Ca2RuSbO6 (C2/m) | MS-PBEl | magnetic moment per atom: 0.1 μB/atom
Ba2IrZnO6 (Fm-3m), at 3 GPa | DFT (PBEsol) (remark: not the ground state; doubtful: two programs disagree under PBEsol) | magnetic moment per atom: 0.3 μB/atom
Mo1 O6 Sc1 Sr2 (P21/c) | r2SCAN+U | net magnetization: 0.090 T
TiO2 (112) [I41/amd] grown on NaLuS2 (10-14) | r2SCAN+rVV10 with HSE06 band edges | E_v(TiO2) - E_v(NaLuS2): -2.06 eV | E_c(TiO2) - E_c(NaLuS2): -1.71 eV